Within r²SCAN, Ta2NbIr3 [No. 74] is found to have a colour CIELAB (L*) of 77, a colour CIELAB (a*) of 2, a colour CIELAB (b*) of -4 and a colour CIELAB (C*) of 4.
BaSrF2 [No. 166] was studied in r²SCAN, where its colour CIELAB (L*) equals 60, its colour CIELAB (a*) equals 9, its colour CIELAB (b*) equals 13 and its colour CIELAB (C*) equals 16.
Within r²SCAN, Nb6PtGa [No. 139] is found to have a colour CIELAB (L*) of 81, a colour CIELAB (a*) of 0.00, a colour CIELAB (b*) of 3 and a colour CIELAB (C*) of 3.
Mg2HfRh4Ga [No. 123] was studied in r²SCAN, where its colour CIELAB (L*) equals 77, its colour CIELAB (a*) equals 1, its colour CIELAB (b*) equals 2 and its colour CIELAB (C*) equals 2.
Within r²SCAN, Ti2PdN [No. 63] is found to have a colour CIELAB (L*) of 78, a colour CIELAB (a*) of 0.00, a colour CIELAB (b*) of 0.00 and a colour CIELAB (C*) of 0.00.
Within r²SCAN, YAu2Ge [Cmcm] is found to have a colour CIELAB (L*) of 79, a colour CIELAB (a*) of -3, a colour CIELAB (b*) of 0.00 and a colour CIELAB (C*) of 3.
Hf2PdZn3 [No. 69] was studied in r²SCAN, where its colour CIELAB (L*) equals 80, its colour CIELAB (a*) equals 0.00, its colour CIELAB (b*) equals 6 and its colour CIELAB (C*) equals 6.
Within r²SCAN, Cu2SnO3 [No. 44] is found to have a colour CIELAB (L*) of 52, a colour CIELAB (a*) of -1, a colour CIELAB (b*) of 8 and a colour CIELAB (C*) of 8.
AgTi4S8 [F-43m] was studied in r²SCAN, where its colour CIELAB (L*) equals 64, its colour CIELAB (a*) equals 0.00, its colour CIELAB (b*) equals 4 and its colour CIELAB (C*) equals 4.
Mg2BiS [No. 166] was studied in r²SCAN, where its colour CIELAB (L*) equals 73, its colour CIELAB (a*) equals -4, its colour CIELAB (b*) equals 7 and its colour CIELAB (C*) equals 9.
Within r²SCAN, YAgGa3 [I4mm] is found to have a colour CIELAB (L*) of 83, a colour CIELAB (a*) of 2, a colour CIELAB (b*) of 2 and a colour CIELAB (C*) of 2.
Ni3RuGe2 [No. 26] was studied in r²SCAN, where its colour CIELAB (L*) equals 77, its colour CIELAB (a*) equals 1, its colour CIELAB (b*) equals 3 and its colour CIELAB (C*) equals 3.
La6IrGa2 [Amm2] was studied in r²SCAN, where its colour CIELAB (L*) equals 81, its colour CIELAB (a*) equals 0.00, its colour CIELAB (b*) equals 5 and its colour CIELAB (C*) equals 5.
Within r²SCAN, RuIr5 [No. 65] is found to have a colour CIELAB (L*) of 89, a colour CIELAB (a*) of 1, a colour CIELAB (b*) of 0.00 and a colour CIELAB (C*) of 1.
Within r²SCAN, V2C [Pbcn] is found to have a colour CIELAB (L*) of 80, a colour CIELAB (a*) of 1, a colour CIELAB (b*) of 3 and a colour CIELAB (C*) of 3.
Y2GeSi2 [No. 71] was studied in r²SCAN, where its colour CIELAB (L*) equals 80, its colour CIELAB (a*) equals -1, its colour CIELAB (b*) equals 2 and its colour CIELAB (C*) equals 2.